First-principles data

CoNiPdPt (space group I-4m2, tetragonal) was studied in DFT-r2SCAN, where its volume equals 13.2 Å³ per atom.
MgPd4Pt3 (space group C2/m) was studied in DFT-r2SCAN, where its volume equals 15.1 Å³ per atom.